Simulation summary

HfIn (space group C2/m) was studied in DFT-r2SCAN, where its colour CIELAB (L*) equals 79, its colour CIELAB (a*) equals 1, its colour CIELAB (b*) equals 1 and its colour CIELAB (C*) equals 1.
AuMg<sub>4</sub>Pt<sub>3</sub> (space group P4/mmm) was studied in DFT-r2SCAN, where its mean Bader charge (Mg) equals 1.62 e, its mean Bader charge (Pt) equals -1.70 e and its mean Bader charge (Au) equals -1.38 e.